PBEsol+DMFT run on Ni10Au2In3Co in Pmmm finished: highest long-lived on-site d-electron moment in the paramagnetic (PM) phase = 1.692 μ_B, instantaneous d-shell moment (maximum over sites) = 1.930 μ_B
PBEsol+DMFT run on trigonal Pt2Se6V in P-31m, No. 162, indium atom occupying a platinum lattice site, doped with 16.7% indium finished: highest long-lived on-site d-electron moment in the paramagnetic (PM) phase = 1.632 μ_B, instantaneous d-shell moment (maximum over sites) = 2.245 μ_B
PBEsol+DMFT run on triclinic CoMn2NbO6 in P1, No. 1 finished: highest long-lived on-site d-electron moment in the paramagnetic (PM) phase = 4.813 μ_B, instantaneous d-shell moment (maximum over sites) = 4.832 μ_B
PBEsol+DMFT run on tetragonal Sb2Sn2TiZr in P4mm, No. 99 finished: highest long-lived on-site d-electron moment in the paramagnetic (PM) phase = 0.127 μ_B, instantaneous d-shell moment (maximum over sites) = 1.660 μ_B, quasi-particle mass in units of the bare band mass = 1.080